DFT results

Formula; Symmetry; Method; ΔHf [eV atom⁻¹]
MnInAl2; I4/mmm; SevenNet-0 (machine-learned potential); 0.06
Al4BP5; I-4m2; DFT-r2SCAN; -0.53